Calculated properties

pyrite-type palladium dinitride [Pa3̄]
functional: HSE06 + spin-orbit coupling
undoped electrical conductivity over relaxation time at 300 K: 2.4 ×10¹⁸ per Ω m s
undoped electrical conductivity over relaxation time at 600 K: 24 ×10¹⁸ per Ω m s
undoped electrical conductivity over relaxation time at 900 K: 62 ×10¹⁸ per Ω m s

KNaCl2 [R-3m]
functional: r²SCAN+rVV10
energy separation ΔE to the next valence band: 0.00 eV

pyrite-type MgTe2 [Pa-3], (100) surface, ending in Te over Mg
functional: r²SCAN+rVV10
average surface stress (fxx + fyy)/2 (positive in tension): 0.8 N/m

tetragonal Cu₂ZnHfSe₄ [I4̄2m]
functional: MACE-MPA-0 (machine-learned potential)
wavenumber of the lowest-lying optical phonon at the Brillouin zone centre (negative if imaginary): 44.02 cm^-1

rhombohedral CaSn₂Br₆ [R3̄m], fixed CaPb₂Br₆ cell
functional: DFT-HSE06
calculated direct gap Eg,dir: 2.991 eV

orthorhombic La₃YBi₄ [Cmmm], +4.5% [100]/[001] shear strain
functional: r²SCAN+SOC
D(E) averaged from about 0.2 eV below to about 0.2 eV above EF: 0.140 states/eV per atom
E_strain: 12.08 meV per atom
σ_shear: 2.443 GPa

tetragonal TiV₂Pt₉ [P4/mmm]
functional: DFT-r2SCAN
N(EF) with SOC: 0.65 per eV per atom
cohesive energy including spin-orbit coupling: 5.66 eV per atom

monoclinic SnSeS [C2/m], at T = 600 K
functional: r²SCAN+rVV10
κ-weighted median phonon group velocity for transport along the most conductive direction: 2.3 km s⁻¹
median τ of heat-carrying phonons along the κ_max direction: 8.2 ps